[DFT (PBEsol)] Li2CuRh3S6 (R-3): unit-cell volume (hexagonal axes, Z = 3) = 537.4 Å³
[HSE12] BeHg3S4 (P-43m): unit-cell volume = 178.8 Å³, number of formula units Z = 1
[r2SCAN+rVV10] GaInSe2 (P-3m1, no. 164): unit-cell volume = 216.1 Å³, number of formula units Z = 2
[DFT-LDA] AgBO2 (C2/c): unit-cell volume (16 atoms) = 183.1 Å³
[PET-MAD-S 1.6 (machine-learned potential)] NbMoO4 (Pmn21): unit-cell volume (Z = 2) = 136.6 Å³
[HSE06 hybrid DFT] NbTa4 (R-3m, no. 166): unit-cell volume (hexagonal axes) = 270.5 Å³, number of atoms in the cell = 15
[r2SCAN meta-GGA] Nb3SiC (Cmcm, no. 63): unit-cell volume = 288.0 Å³, number of atoms in the cell = 20
[rSCAN] LaN2 (Fm-3m): unit-cell volume = 197.5 Å³, number of formula units Z = 4
[DFT (PBEsol)] Sn (Cmcm): unit-cell volume (24 atoms) = 903.6 Å³
[r2SCAN+rVV10] InZnPbBr5 (C2/c, no. 15): unit-cell volume (Z = 4) = 1101 Å³
[DFT (PBEsol)] InAlSc4N6 (C2/m, no. 12): unit-cell volume (24 atoms) = 262.5 Å³
[PBE+D3] alpha-quartz-type GaAsO4 (P3121): unit-cell volume = 250.0 Å³, number of formula units Z = 3, volume per atom = 13.89 Å³
[DFT (PBEsol)] FeBaN3 (C2/m, no. 12): unit-cell volume = 363.2 Å³, number of atoms in the cell = 20
[r2SCAN+SOC] WTaHf2Si2 (P-4m2, no. 115): unit-cell volume = 103.2 Å³, number of atoms in the cell = 6, volume per atom = 17.20 Å³
[DFT (PBEsol)] IrZr6Se2 (P-62m, no. 189): unit-cell volume = 174.9 Å³, number of atoms in the cell = 9
[r2SCAN meta-GGA] GaCo8Mn8Ti15 (F-43m, no. 216): unit-cell volume = 1633 Å³, number of atoms in the cell = 128
[LAK] zinc-blende CdTe (F-43m, no. 216): unit-cell volume (Z = 4) = 300.4 Å³
[DFT (PBEsol)] Zr3O (R-3c): unit-cell volume (hexagonal axes, 24 atoms) = 418.4 Å³
[DFT (PBEsol)] ZnCu7 (Fm-3m): unit-cell volume = 370.6 Å³, number of formula units Z = 4, volume per atom = 11.58 Å³
[DFT (PBE)] Cd2AsI (R-3m, no. 166): unit-cell volume (hexagonal axes, Z = 3) = 334.9 Å³
[RPBE] Al2Cd (Immm, no. 71) (remark: doubtful: it relaxed to a cell whose proportions differ from the given one's by over 8%): unit-cell volume (6 atoms) = 118.2 Å³
[DFT (PBEsol)] CrFeSb2 (P-3m1): unit-cell volume = 70.88 Å³, number of formula units Z = 1, volume per atom = 17.72 Å³
[PET-OMAD-S (machine-learned potential)] KC (F-43m, no. 216): unit-cell volume = 265.8 Å³, number of formula units Z = 4
[WC] WBO4 (I-4, no. 82): unit-cell volume = 187.2 Å³, number of atoms in the cell = 12